Simulation summary

Sr2LaAu2 (P4/mbm) by r2SCAN meta-GGA -> average interband ε₂ between 800 and 2500 nm 37
hexagonal GaNbS2 (P-6m2) by r2SCAN meta-GGA -> average interband ε₂ between 800 and 2500 nm 6.7
hexagonal La3IrAl3Sn2 (P-62m) by r2SCAN meta-GGA -> average interband ε₂ between 800 and 2500 nm 17
rhombohedral TlMnSe2 (R-3m) by r2SCAN meta-GGA -> average interband ε₂ between 800 and 2500 nm 17
hexagonal ZrNb6Sn6 (P6/mmm) by r2SCAN meta-GGA -> average interband ε₂ between 800 and 2500 nm 39
TiTaC (C2/m) by r2SCAN meta-GGA -> average interband ε₂ between 800 and 2500 nm 17
orthorhombic Zr3PdPt2Ga2Al (Amm2) by r2SCAN meta-GGA -> average interband ε₂ between 800 and 2500 nm 24
orthorhombic Hf2TaGe6 (C222) by r2SCAN meta-GGA -> average interband ε₂ between 800 and 2500 nm 32